DFT results

formula & space group & method & average distance from the Ag site to its 4 nearest neighbors [Å] \\
\hline
Sr2ThAg2S5 & C2/m & HSE & 2.602 \\